Calculated properties

Calculations on C1 N1 Nb1 Zr1 [Pmm2] with HISS yield an electronic density of states near the Fermi level (within about 0.4 eV) of 0.240 states/eV per atom.
Calculations on Ba2Co3Rh3Pb4 [P6/mmm] (1 + 1 superlattice) with BLYP (remark: doubtful) yield an electronic density of states near the Fermi level (within about 0.4 eV) of 1.009 states/eV per atom and a max. atomic spin moment ms of 0.000 μ_B.
Calculations on a neutral zirconium vacancy (V_{Zr}) in Bi1 Hf1 Zr1 [I4mm] (27-atom simulation cell) with HISS yield an electronic density of states near the Fermi level (within about 0.4 eV) of 0.450 states/eV per atom.
Calculations on Si substituting for Ge (3-fold site) in Co2Hf3Ge4 [C2/m] (1 in 16) with HSE12 (remark: doubtful: the cells may be in different spin or electronic states, so their differences needn't come from the stated change) yield an electronic density of states near the Fermi level (within about 0.4 eV) of 0.258 states/eV per atom and a net spin magnetic moment per cell of 12.93 μ_B.